Calculated properties

SrCa$_3$Zn$_2$ (space group P4mm, No. 99)
functional: DFT (PBEsol)
conventional cell volume (6 atoms): 182.8 Å³

Pb$_3$In$_2$O$_5$Se (space group P4/mmm, No. 123)
functional: HSE12s
conventional cell volume (Z = 1): 187.3 Å³

Sc$_2$N (space group P$\bar{3}$m1, No. 164)
functional: HSE06 hybrid DFT
conventional cell volume: 48.28 Å³
number of atoms in the cell: 3

Nb$_6$CuAg$_3$ (space group Amm2, No. 38)
functional: DFT (PBEsol)
remark: doubtful: it relaxed to a cell whose proportions differ from the given one's by over 8%
conventional cell volume (20 atoms): 335.1 Å³
volume per atom: 16.75 Å³

BaSF (space group Cmce, No. 64)
functional: r2SCAN meta-GGA
conventional cell volume (24 atoms): 571.4 Å³
volume per atom: 23.81 Å³

Ti$_4$TaCo$_3$ (space group P4/mmm, No. 123)
functional: SG4
conventional cell volume (8 atoms): 110.1 Å³
volume per atom: 13.76 Å³

Zn$_8$Al (space group I4/mmm, No. 139)
functional: DFT (PBEsol)
conventional cell volume: 259.6 Å³
number of atoms in the cell: 18

tantalum phosphide (TaP) (space group P$\bar{6}$2m, No. 189)
functional: DFT (PBEsol)
conventional cell volume (Z = 3): 105.0 Å³

Mo$_6$GaAs (space group Pm$\bar{3}$, No. 200)
functional: DFT (PBE)
conventional cell volume (8 atoms): 122.0 Å³

LiLa$_2$AuO$_2$Te$_2$ (space group P$\bar{4}$m2, No. 115)
functional: MACE-MPA-0+D3(BJ) (machine-learned potential)
conventional cell volume: 166.9 Å³
number of atoms in the cell: 8

NaLaSe$_2$ (space group R$\bar{3}$m, No. 166)
functional: r2SCAN meta-GGA
conventional cell volume (hexagonal axes): 342.0 Å³
number of atoms in the cell: 12

lanarkite (Pb$_2$SO$_5$)
functional: SevenNet-l3i5 (machine-learned potential)
conventional cell volume: 529.1 Å³
number of formula units Z: 4

K$_4$CdAs$_2$ (space group R$\bar{3}$m, No. 166)
functional: r2SCAN meta-GGA
conventional cell volume (hexagonal axes): 807.2 Å³
number of formula units Z: 3
volume per atom: 38.44 Å³

NiCo$_3$ (space group Pm$\bar{3}$m, No. 221)
functional: LAK
conventional cell volume: 45.78 Å³
number of atoms in the cell: 4
volume per atom: 11.45 Å³

SbAs$_7$S$_{12}$ (space group Pm, No. 6)
functional: PBE+D3(BJ)
conventional cell volume (Z = 1): 422.4 Å³

Y$_3$VO$_6$ (space group Ia$\bar{3}$, No. 206)
functional: r2SCAN+U
conventional cell volume (80 atoms): 1099 Å³
volume per atom: 13.74 Å³

In$_2$Al$_2$AsSb$_3$ (space group P3m1, No. 156)
functional: LAK
conventional cell volume (8 atoms): 257.1 Å³
volume per atom: 32.13 Å³

Zr$_2$Ni$_2$Sb (space group P4/mbm, No. 127)
functional: MACE-MPA-0 (machine-learned potential)
conventional cell volume: 172.6 Å³
number of formula units Z: 2

Sc3Al2N5 (space group I4/mmm)
functional: PET-OMat-S (machine-learned potential)
conventional cell volume: 209.8 Å³
number of formula units Z: 2
volume per atom: 10.49 Å³

Mg2Al2Te4Se (space group P-3m1)
functional: vdW-DF
conventional cell volume (9 atoms): 279.0 Å³

CoPt$_3$Si$_8$ (space group Cmmm, No. 65)
functional: DFT (PBEsol)
conventional cell volume (Z = 2): 359.8 Å³

InGaS$_2$ (space group P$\bar{3}$m1, No. 164)
functional: PBE+D3(BJ)
conventional cell volume: 190.8 Å³
number of formula units Z: 2

YCuSi$_3$ (space group P2/m, No. 10)
functional: PET-MAD-S 1.6 (machine-learned potential)
conventional cell volume (Z = 2): 170.0 Å³
volume per atom: 17.00 Å³

Pb2CuZnO4 (space group P4/mmm)
functional: r2SCAN meta-GGA
conventional cell volume: 126.1 Å³
number of atoms in the cell: 8
volume per atom: 15.77 Å³